Calculations on Cr2F7 [Imma] with r2SCAN+U yield a bulk modulus K of 35 GPa.

Calculations on monolayer WSSe (S side down) on Co(10-10) with r2SCAN+rVV10 yield a work of adhesion W_adh for rigid separation of 1.098 J/m2, an interface distance d of 2.078 Å, a WF of the contact of 4.828 eV and a change in E_vac after adding the 2D layer of -0.953 eV.

Calculations on the Ge/Si1−xGex (x = 0.59375) heterojunction, pseudomorphic on Si(001) with HSE06 with spin–orbit coupling yield a barrier height for electrons going from Ge to Si0.40625Ge0.59375 of -0.181 eV, a barrier height for holes going from Ge to Si0.40625Ge0.59375 of 0.439 eV, a calculated band gap of Ge of 0.455 eV and a calculated band gap of Si0.40625Ge0.59375 of 0.713 eV.

Calculations on C7H3NO4Zn [Pna2_1] with r2SCAN+rVV10 yield a mean Bader charge on zinc atoms of 1.40 e, a mean Bader charge on carbon atoms of 0.66 e, a mean Bader charge on oxygen atoms of -1.25 e, a mean Bader charge on nitrogen atoms of -1.34 e and a mean Bader charge on hydrogen atoms of 0.12 e.

Calculations on LiGd2RhO6 (lithium gadolinium rhodium oxide) [P2_1/c] with r²SCAN yield a mean Bader charge on lithium atoms of 0.90 e, a mean Bader charge on gadolinium atoms of 2.18 e, a mean Bader charge on rhodium atoms of 1.75 e and a mean Bader charge on oxygen atoms of -1.17 e.

With r²SCAN, we obtain for PtRh2S4 (platinum rhodium sulfide) [Fd-3m] an Im ε_inter at ħω = 0.5 eV of 39, an Im ε_inter at ħω = 0.75 eV of 14, an Im ε_inter at ħω = 1 eV of 5.2, an Im ε_inter at ħω = 1.25 eV of 5.8, an Im ε_inter at ħω = 1.5 eV of 9.5 and an Im ε_inter at ħω = 2 eV of 19.

With r²SCAN, we obtain for Zr4GaN2 (zirconium gallium nitride) [Cmcm] a spectral reflectance R(λ) at 450 nm of 47 %, a spectral reflectance R(λ) at 550 nm of 48 %, a spectral reflectance R(λ) at 633 nm of 50 % and a spectral reflectance R(λ) at 650 nm of 50 %.

With PBEsol+U, we obtain for a (010) film of Zr2O (about 8 Å thick, with Sn for the outermost Zr) an E_vac − E_F of 4.19 eV.

With GGA-PBEsol, we obtain for CaZnF5 (calcium zinc fluoride) [C2/c] a Θ_D (elastic) of 369.6 K.

With r2SCAN+rVV10, we obtain for Hg5Te4S [R3m] a mercury 5d density of states at the Fermi energy per eV per mercury atom of 0.004, a tellurium 5s density of states at the Fermi energy per eV per tellurium atom of 0.00, a tellurium 5p density of states at the Fermi energy per eV per tellurium atom of 0.050 and a sulfur 3p density of states at the Fermi energy per eV per sulfur atom of 0.006.

With rVV10, we obtain for ZrPtS4 (zirconium platinum sulfide) [Cm] a frequency of the lowest Γ-point optical mode (negative values denote imaginary frequencies) of 68.28 1/cm.

Calculations on the Pt-Pd-Cu compound Pt3Pd2Cu [P-3m1] (at 3 GPa) with PBEsol+DMFT yield a max. long-lived d moment (PM state) of 0.102 μ_B, a largest equal-time local magnetic moment of any d shell of 0.732 μ_B and a quasiparticle mass enhancement 1/Z of 1.071.